First-principles data

r2SCAN+rVV10 run on amorphous Ge22Sb5Te49Se24 (remark: a learned potential made the glass) finished: vibrational entropy (300 K) = 5.53 k_B per atom, zero-point energy per atom = 22.0 meV/atom
r2SCAN+rVV10 run on amorphous Ge24Se76 (remark: a learned potential made the glass) finished: vibrational entropy (300 K) = 4.91 k_B per atom, zero-point energy per atom = 28.0 meV/atom
r2SCAN+rVV10 run on glassy Al₀.₇₇Hf₀.₁₇Sr₀.₀₆O₁.₅₆ (remark: a learned potential made the glass) finished: vibrational entropy (300 K) = 1.82 k_B per atom, zero-point energy per atom = 84.4 meV/atom
r2SCAN+rVV10 run on glassy TiZrOx (Ti:Zr = 84:16) (remark: a learned potential made the glass) finished: vibrational entropy (300 K) = 2.06 k_B per atom, zero-point energy per atom = 73.9 meV/atom
r2SCAN+rVV10 run on glassy Te₀.₄Se₀.₃₇Ge₀.₂₃ (remark: a learned potential made the glass) finished: vibrational entropy (300 K) = 5.34 k_B per atom, zero-point energy per atom = 23.8 meV/atom
r2SCAN+rVV10 run on glassy Sn₀.₅₇Si₀.₂₉W₀.₁₄O₂.₁₄ (remark: a learned potential made the glass) finished: vibrational entropy (300 K) = 2.26 k_B per atom, zero-point energy per atom = 79.7 meV/atom
r2SCAN meta-GGA run on melt-quenched amorphous Fe₀.₆₇Hf₀.₁₃B₀.₁Co₀.₁ (remark: a learned potential made the glass) finished: vibrational entropy (300 K) = 3.49 k_B per atom, zero-point energy per atom = 40.6 meV/atom
r2SCAN+rVV10 run on glassy Si₀.₅₄Al₀.₃₃Ca₀.₁₃O₁.₇ (remark: a learned potential made the glass; the cells have voids) finished: vibrational entropy (300 K) = 1.80 k_B per atom, zero-point energy per atom = 95.8 meV/atom
r2SCAN+rVV10 run on glassy silicon boron oxynitride (Si₀.₅₅B₀.₄₅O₀.₆₂₆N₀.₇₆₆) (remark: a learned potential made the glass) finished: vibrational entropy (300 K) = 1.27 k_B per atom, zero-point energy per atom = 121 meV/atom
r2SCAN+rVV10 run on amorphous Ta59Al28Bi13 oxide (remark: a learned potential made the glass) finished: vibrational entropy (300 K) = 2.39 k_B per atom, zero-point energy per atom = 74.0 meV/atom
r2SCAN+rVV10 run on glassy Si₀.₆₆Zr₀.₂₃Zn₀.₁₁O₁.₈₉ (remark: a learned potential made the glass) finished: vibrational entropy (300 K) = 1.96 k_B per atom, zero-point energy per atom = 92.1 meV/atom
r2SCAN+rVV10 run on glassy Se₀.₄₇Ge₀.₂₇Te₀.₂₁Si₀.₀₅ (remark: a learned potential made the glass) finished: vibrational entropy (300 K) = 4.94 k_B per atom, zero-point energy per atom = 28.0 meV/atom
r2SCAN meta-GGA run on melt-quenched amorphous Co₀.₈₆Zr₀.₀₈B₀.₀₆ (remark: a learned potential made the glass) finished: vibrational entropy (300 K) = 3.52 k_B per atom, zero-point energy per atom = 38.8 meV/atom
r2SCAN+rVV10 run on glassy Zr₀.₅₆Ba₀.₄₄O₁.₅₆ (remark: a learned potential made the glass) finished: vibrational entropy (300 K) = 2.93 k_B per atom, zero-point energy per atom = 56.9 meV/atom
r2SCAN+rVV10 run on amorphous Zr70Y21Hf9 oxynitride with 8% N (remark: a learned potential made the glass) finished: vibrational entropy (300 K) = 2.35 k_B per atom, zero-point energy per atom = 66.3 meV/atom
r2SCAN+rVV10 run on glassy S₀.₇₃Te₀.₂₂Sb₀.₀₅ (remark: a learned potential made the glass) finished: vibrational entropy (300 K) = 4.47 k_B per atom, zero-point energy per atom = 35.1 meV/atom
r2SCAN+rVV10 run on glassy Te₀.₆₄Ge₀.₁₄Sb₀.₁₄As₀.₀₈ (remark: a learned potential made the glass) finished: vibrational entropy (300 K) = 5.83 k_B per atom, zero-point energy per atom = 18.9 meV/atom
r2SCAN+rVV10 run on amorphous Ge34Te40Se26 (remark: a learned potential made the glass) finished: vibrational entropy (300 K) = 5.29 k_B per atom, zero-point energy per atom = 23.6 meV/atom
r2SCAN+rVV10 run on amorphous Si50K30Ge20 oxide (remark: a learned potential made the glass; the cells have voids) finished: vibrational entropy (300 K) = 2.32 k_B per atom, zero-point energy per atom = 85.8 meV/atom
r2SCAN meta-GGA run on melt-quenched amorphous Co-Y (25 at.% Y, balance Co) (remark: a learned potential made the glass) finished: vibrational entropy (300 K) = 4.10 k_B per atom, zero-point energy per atom = 30.6 meV/atom
r2SCAN meta-GGA run on amorphous Fe76B13Zr11 (remark: a learned potential made the glass) finished: vibrational entropy (300 K) = 3.34 k_B per atom, zero-point energy per atom = 42.5 meV/atom
r2SCAN+rVV10 run on glassy Se₀.₅Ge₀.₃₁As₀.₁₉ (remark: a learned potential made the glass) finished: vibrational entropy (300 K) = 4.74 k_B per atom, zero-point energy per atom = 27.9 meV/atom
r2SCAN+rVV10 run on glassy Hf₀.₇₁Ti₀.₁₄Al₀.₀₉Zr₀.₀₆O₁.₉₆ (remark: a learned potential made the glass) finished: vibrational entropy (300 K) = 2.29 k_B per atom, zero-point energy per atom = 70.8 meV/atom
r2SCAN+rVV10 run on glassy Ti₀.₉Bi₀.₁O₁.₉₅ (remark: a learned potential made the glass) finished: vibrational entropy (300 K) = 2.18 k_B per atom, zero-point energy per atom = 72.5 meV/atom
r2SCAN+rVV10 run on glassy La₀.₄₂Ta₀.₃₁Ge₀.₂₇O₁.₉₄ (remark: a learned potential made the glass) finished: vibrational entropy (300 K) = 2.66 k_B per atom, zero-point energy per atom = 65.9 meV/atom
r2SCAN+rVV10 run on amorphous Sr39Ta31Zr30 oxide (remark: a learned potential made the glass) finished: vibrational entropy (300 K) = 2.68 k_B per atom, zero-point energy per atom = 63.4 meV/atom
r2SCAN+rVV10 run on glassy Ta₀.₅₃Nb₀.₄₇Ox (remark: a learned potential made the glass; the cells have voids) finished: vibrational entropy (300 K) = 2.42 k_B per atom, zero-point energy per atom = 71.7 meV/atom
r2SCAN+rVV10 run on amorphous Zn38Ge30W20Ga12 oxide (remark: a learned potential made the glass) finished: vibrational entropy (300 K) = 2.55 k_B per atom, zero-point energy per atom = 71.3 meV/atom
r2SCAN+rVV10 run on amorphous Si71H29 at 2.056 g/cm³ (remark: a learned potential made the glass) finished: vibrational entropy (300 K) = 1.98 k_B per atom, zero-point energy per atom = 102 meV/atom
r2SCAN+rVV10 run on glassy Ta₀.₈₄Si₀.₁₆O₂.₄₂ (remark: a learned potential made the glass) finished: vibrational entropy (300 K) = 2.38 k_B per atom, zero-point energy per atom = 76.1 meV/atom
r2SCAN+rVV10 run on glassy hafnium aluminum oxynitride (Hf₀.₈₈Al₀.₁₂O₀.₇₇₆N₀.₇₇₆) (remark: a learned potential made the glass) finished: vibrational entropy (300 K) = 2.41 k_B per atom, zero-point energy per atom = 70.0 meV/atom
r2SCAN+rVV10 run on amorphous Se62Te16As11Ge11 (remark: a learned potential made the glass) finished: vibrational entropy (300 K) = 5.23 k_B per atom, zero-point energy per atom = 24.9 meV/atom